Computed values

Compound & Symmetry & Case & Method & Remark & Result \\
\hline
Lu3Y5O12 & P1 & - & r²SCAN & signs depend on the cell's orientation & piezoelectric matrix element e31 (stress-charge form) -0.01 C/m²; piezoelectric matrix element e32 (stress-charge form) -0.01 C/m²; piezoelectric matrix element e33 (stress-charge form) -0.02 C/m²; piezoelectric matrix element e34 (stress-charge form) 0.01 C/m²; piezoelectric matrix element e35 (stress-charge form) 0.01 C/m²; piezoelectric matrix element e36 (stress-charge form) -0.01 C/m² \\
In4Ni2Y5 & Pbam & - & r²SCAN & metallic, and in good metals electrons carry most of the heat & K/G 1.81; longitudinal sound velocity 4.33 km s⁻¹; transverse elastic wave velocity v_t 2.44 km s⁻¹; average sound velocity 2.72 km s⁻¹; Debye temp. 283 K; minimum phonon thermal conductivity 0.63 W/m-K \\
TbBi2O4Br & P4/mmm & Sn on Bi's site & r²SCAN with HSE06 band edges & - & ZPL (h⁺ capture at q = -1) 1.61 eV; E_rel (h⁺ capture at q = -1) 0.81 eV; average vibrational quantum for hole capture by a center of charge -1 41 meV; lower bound on the Huang–Rhys factor S for hole capture in charge state -1 19.7; classical hole capture barrier (q = -1) 0.20 eV; peak emission energy E_em for hole capture at charge -1 (if radiative) 0.80 eV \\
GaN6Sc5 & P2/m & - & HSE & - & m_e* 0.29 m₀ \\